Formula  Symmetry  Case  Theory  Remark  Result  measured
half-Heusler TiNiGe  No. 216  -  DFT (r2SCAN)  -  strongest infrared line wavenumber 286 cm-1; I_IR of the strongest band 1293 km/mol; ΣI_IR 1367 km/mol; wavenumber of the highest-lying longitudinal polar phonon 328 cm-1  -
Ni2As2O7  C2/m  at 15 GPa  PBEsol0  -  total magnetic moment per atom 0.36 μ_B/atom  -
U2SnS6  No. 12  -  r2SCAN+rVV10 shifted to the HSE06 gap  -  refractive index extrapolated to infinite wavelength 2.82; ε_∞ 7.97; n at 589 nm 2.89; optical birefringence (λ → ∞) 0.217; birefringence (λ = 589 nm) 0.123; absorption threshold for vertical transitions at α = 1 μm⁻¹ 1.67 eV  -
NASICON-type AgSn2(PO4)3  -  p-type conduction  HSE06 + spin-orbit coupling  The holes are so heavy that they may hop rather than move in bands, which the calculation assumes  Seebeck coefficient at room temperature and a carrier concentration of 1e+18 cm⁻³ 694 μV/K; Seebeck coefficient at room temperature and a carrier concentration of 1e+19 cm⁻³ 496 μV/K; Seebeck coefficient at room temperature and a carrier concentration of 1e+20 cm⁻³ 300 μV/K; Seebeck coefficient at room temperature and a carrier concentration of 1e+21 cm⁻³ 118 μV/K  -
Ba2SrCaS4  No. 65  -  vdW-DF-C09  -  enthalpy of mixing ΔH_mix from the Cmmm end members Sr3CaS4 and Ba3CaS4 40.15 meV per atom  -
C8H11N5  No. 2  -  r2SCAN + spin-orbit coupling  -  VB spin splitting 0.00 meV; α (VB spin splitting) 0.00 eV Å; spin splitting Δ_CB 0.00 meV; conduction band spin splitting parameter α_c 0.00 eV Å  -
CdSe  R3m  -  DSH  -  calculated E_g 1.74 eV  CdSe (P63mc): band gap = 1.74 eV (300 K)
Pd4Pt4Au  No. 139  -  DFT (r2SCAN)  -  zz component of the Pd electric-field-gradient tensor in its principal axis system -2.09 ×10²¹ V/m²; asymmetry parameter of the electric field gradient at Pd 0.78; abs(C_Q) for Pd 33.4 MHz; max. NQR freq. (Pd) 9.16 MHz  -
HfTiNb6  No. 65  -  DFT (r2SCAN)  -  average Bader volume of Hf 16.8 Å^3; average Bader volume of Ti 12.2 Å^3; average Bader volume of Nb 19.6 Å^3  -
La6CuIn5  No. 65  -  DFT (r2SCAN)  -  450 nm reflectance 55 %; 550 nm reflectance 59 %; 633 nm reflectance 55 %; 650 nm reflectance 56 %  -
B1 NdTe(100) on cubic CdSe(110)  -  -  r2SCAN+rVV10  -  shortest interatomic distance across the interface 2.94 Å; dipole potential step across the interface -1.19 eV  -
Y3Rh2Ir  No. 123  -  DFT (r2SCAN)  -  V/N 19.9 Å^3/atom  -